Crystal  Space group  Theory  Result
GdRuZn2  Fm-3m, #225  DFT-r2SCAN  conventional cell volume (Z = 4) 275.2 Å³; volume per atom 17.20 Å³
KTlLi3I5  Cm, #8  DFT-PBEsol  conventional cell volume 658.4 Å³; number of atoms in the cell 20